Computed values

Compound & Space group & Case & Method & Remark & Highest-frequency Γ mode without LO–TO splitting [cm-1] \\
\hline
Zr3SeS5 & R3 & -0.5% biaxial strain in the (0001) plane & rVV10 & without LO-TO splitting & 308 \\